Computed values

Sr8InN4 [R-3m]; BLYP; cell volume V (hexagonal axes, 39 atoms): 1242 Å³
InAlGa2Sb4 [Amm2]; PET-OMAD-S (machine-learned potential); conventional cell volume (16 atoms): 482.2 Å³
Ti2ZnN [P6_3/mmc]; AM05; unit cell volume (8 atoms): 102.4 Å³; volume per atom: 12.79 Å³
Nb2VGe6 [C222]; HSE; unit-cell volume: 277.6 Å³; number of formula units Z: 2; volume per atom: 15.42 Å³
Ga2AlNAs2 [Cm]; r²SCAN; unit cell volume: 218.6 Å³; number of atoms in the cell: 12; volume per atom: 18.22 Å³
Sn2IrO6 [Pbcn]; r2SCAN+rVV10; unit-cell volume: 411.8 Å³; number of atoms in the cell: 36; volume per atom: 11.44 Å³
Ru3AgCu4 [P2/m]; GGA-PBEsol; unit cell volume: 103.4 Å³; number of formula units Z: 1
AlInGa2Zn2O8 [Pm]; PET-OMat-S (machine-learned potential); unit cell volume (14 atoms): 159.2 Å³; volume per atom: 11.37 Å³
CoNi5 [P-6m2]; GGA-PBEsol; unit cell volume (6 atoms): 62.43 Å³
SnGe2 [C2/m]; MACE-MPA-0 (machine-learned potential); volume of the unit cell (12 atoms): 324.3 Å³; volume per atom: 27.02 Å³
InScAl2N4 [I-4m2]; r²SCAN; conventional cell volume (16 atoms): 164.7 Å³
LiMnTe2 [I-42d]; GGA-PBE; volume of the conventional unit cell: 486.9 Å³; number of formula units Z: 4